Within r2SCAN+U, SrMn3O4 (P-43m) is found to have a volume of the conventional unit cell (8 atoms) of 119.3 Å³.

BaLaCuO4 (I4mm) was studied in DFT (LDA), where its volume of the conventional unit cell (Z = 2) equals 187.2 Å³.

triclinic Mg4Pb4Te3SSe4 (No. 1) was studied in DFT-PBEsol, where its volume of the conventional unit cell equals 414.9 Å³, its number of formula units Z equals 1 and its volume per atom equals 25.93 Å³.

Within DFT-PBEsol, Ac2O3 (P-3m1) is found to have a volume of the conventional unit cell (5 atoms) of 89.05 Å³.

Within r2SCAN+rVV10, Ba5GaBr5 (C2/m) is found to have a volume of the conventional unit cell (Z = 2) of 902.7 Å³.

rhombohedral Ga2NAs (No. 160) was studied in PET-OMAD-S (machine-learned potential), where its volume of the conventional unit cell (hexagonal axes, 12 atoms) equals 199.5 Å³ and its volume per atom equals 16.63 Å³.

InGa3N4 (Pm) was studied in PET-OMAD-S (machine-learned potential), where its volume of the conventional unit cell equals 98.88 Å³, its number of formula units Z equals 1 and its volume per atom equals 12.36 Å³.

Within r2SCAN+rVV10, tetragonal Cd2GeTe4 (No. 82) is found to have a volume of the conventional unit cell (Z = 2) of 459.5 Å³.

Within DFT-r2SCAN, Ba2ThTiO6 (Fm-3m) is found to have a volume of the conventional unit cell of 620.0 Å³ and a number of formula units Z of 4.

orthorhombic Hf3BN2 (No. 63) was studied in DFT-PBEsol, where its volume of the conventional unit cell equals 283.9 Å³ and its number of formula units Z equals 4.

Within PBE+D3, Mg2Pb (Fm-3m) is found to have a volume of the conventional unit cell (12 atoms) of 320.5 Å³ and a volume per atom of 26.70 Å³.

Within DFT-r2SCAN, tetragonal V2ReMn (No. 123) is found to have a volume of the conventional unit cell of 108.3 Å³, a number of atoms in the cell of 8 and a volume per atom of 13.54 Å³.

monoclinic SnWMoTe6 (No. 8) was studied in r2SCAN+rVV10, where its volume of the conventional unit cell (18 atoms) equals 503.8 Å³ and its volume per atom equals 27.99 Å³.

cubic AgSe (No. 216) was studied in DFT-PBEsol, where its volume of the conventional unit cell (Z = 4) equals 199.3 Å³.

Within r2SCAN+U+rVV10, trigonal TlCoAsCl6 (No. 149) is found to have a volume of the conventional unit cell of 248.4 Å³ and a number of formula units Z of 1.

Within DFT-PBEsol, tetragonal Fe7Pd9 (No. 139) (remark: not the ground state) is found to have a volume of the conventional unit cell of 429.5 Å³ and a number of formula units Z of 2.

Within DFT-HSE06, rhombohedral Cs4BeP2 (No. 166) is found to have a volume of the conventional unit cell (hexagonal axes, 21 atoms) of 859.0 Å³.

Within DFT-r2SCAN, tetragonal BaCe2ZnS5 (No. 140) is found to have a volume of the conventional unit cell of 857.5 Å³ and a number of formula units Z of 4.

monoclinic Ga2HfO3 (No. 7) was studied in DFT-r2SCAN, where its volume of the conventional unit cell equals 652.8 Å³ and its number of atoms in the cell equals 48.

Within MS-PBEl, NiTi (P21/m) is found to have a volume of the conventional unit cell (4 atoms) of 54.34 Å³.

tetragonal HgMg4S5 (No. 82) was studied in DFT-r2SCAN, where its volume of the conventional unit cell equals 464.0 Å³ and its number of formula units Z equals 2.

Within PET-MAD-S 1.6+D3(BJ) (machine-learned potential), TiSn3S3Se5 (P3m1) is found to have a volume of the conventional unit cell (12 atoms) of 287.6 Å³.

Within r2SCAN+rVV10, α-Bi2SeO5 is found to have a volume of the conventional unit cell of 1007 Å³ and a number of atoms in the cell of 64.

Within PET-MAD-S 1.6 (machine-learned potential), monoclinic K2GeSeTe (No. 11) is found to have a volume of the conventional unit cell of 359.1 Å³, a number of formula units Z of 2 and a volume per atom of 35.91 Å³.